At the r²SCAN with HSE06 band edges level, antisite Cu on the Zn sublattice in Cu2O14Sr9Zn4 [C2/m] (Wyckoff site 4i, x = 0.4, y = 0, z = 0.46) (remark: further charges may be stable) shows a transition level ε(0/-) measured from the VBM of 2.12 eV and a transition level ε(0/-) measured down from the CBM of 1.51 eV. At the r²SCAN level, scheelite-type Mo2NaO8Tm [I-4] shows a me* (DOS) of 4.0 m0, a Nc at 300 K of 2e+20 cm⁻³, an energy separation between the two lowest conduction bands of 0.43 eV, a hole effective mass mp* of 3.3 m0, a hole density-of-states effective mass of 6.9 m0 and a valence-band effective DOS at 300 K of 4.5e+20 cm⁻³. At the r²SCAN level, Cu2GaNi3 [Cmmm] shows a volume per atom of 11.2 Å3/atom. According to r²SCAN+rVV10 with HSE06 band edges, the α-Ga(111)/cubic C(110) interface, coincidence cell 4 (remark: this method failed a lab check: a barrier's change between two metals on one substrate) has an n-type SBH of 4.32 eV and a p-type SBH of 0.980 eV. According to r²SCAN, Ge2RhTi2 [C2/m] has a CIELAB lightness of 77, an a* coordinate in CIELAB color space of 0.00, a CIE 1976 b* coordinate of 4 and a chroma in the CIE L*a*b* colour space of 4. At the r²SCAN level, barium dititanate (BaTi2O5) [Pnma] shows a mean Bader atomic volume of barium of 23.3 Å³, a mean Bader atomic volume of titanium of 7.4 Å³ and a mean Bader atomic volume of oxygen of 14.4 Å³. At the r²SCAN+U+rVV10 level, Zn2CoBr6 [Ibam] shows a ΔE to next VB (same spin) of 0.00 eV. According to HSE06, BaSrPdO3 [Imm2] has a calculated band gap of 2.04 eV. At the r²SCAN+rVV10 with HSE06 band edges level, the orthorhombic FeAl6(111)/trigonal MgI2(0001) interface (remark: this method failed a lab check: a barrier's change between two metals on one substrate) shows an n-type SBH of 1.39 eV and a p-type SBH of 2.75 eV. According to mBEEF, CLaN2O2Sc [P3m1] (in the unit cell of LaYCN2O2) has a calculated band gap of 3.45 eV. According to HISS, the (0 1 0) facet of CSi5Sn2 [Cm] (3.9 Å thick) has a calculated smallest direct gap of 1.111 eV. According to r²SCAN+rVV10 with HSE06 band edges, I41/amd BaCu2O2(112) on P-3m1 AgScSe2(10-10) has a valence band discontinuity ΔEv (positive if higher in the film) of -1.03 eV and a conduction band discontinuity ΔEc (positive if higher in the film) of 0.20 eV.